AgPd4Sn3Sr2 in P-4m2 / r2SCAN (remark: metallic, and in good metals electrons carry most of the heat) / longitudinal sound velocity: 3.58 km s⁻¹ / shear sound velocity: 1.32 km s⁻¹ / Debye sound velocity vD: 1.50 km s⁻¹ / θ_Debye: 158 K / κph,min: 0.43 W/m·K
Th3P4-type Nd3Te4 / r2SCAN+rVV10 (remark: metallic, and in good metals electrons carry most of the heat) / longitudinal sound velocity: 3.49 km s⁻¹ / shear sound velocity: 1.64 km s⁻¹ / Debye sound velocity vD: 1.84 km s⁻¹ / θ_Debye: 175 K / κph,min: 0.38 W/m·K
Al3Mn in P42/mnm / r2SCAN / longitudinal sound velocity: 7.31 km s⁻¹ / shear sound velocity: 4.49 km s⁻¹ / Debye sound velocity vD: 4.95 km s⁻¹ / θ_Debye: 582 K / κph,min: 1.4 W/m·K
NiRhTi2 in P4/mmm / r2SCAN (remark: metallic, and in good metals electrons carry most of the heat) / longitudinal sound velocity: 5.63 km s⁻¹ / shear sound velocity: 2.38 km s⁻¹ / Debye sound velocity vD: 2.70 km s⁻¹ / θ_Debye: 333 K / κph,min: 0.99 W/m·K